First-principles data

1. Zn3GaN4 in P-43m: DFT-HSE06 unit-cell volume (8 atoms) 94.33 Å³
2. CaTiSiO5 in C2/c: DFT-HSE06 conventional cell volume (Z = 4) 368.4 Å³
3. TiSSe in C2/m: r2SCAN+rVV10 volume of the conventional unit cell 248.3 Å³, number of formula units Z 4
4. GeW2O6 in I4/mmm: DFT-r2SCAN volume of the conventional unit cell 322.2 Å³, number of formula units Z 2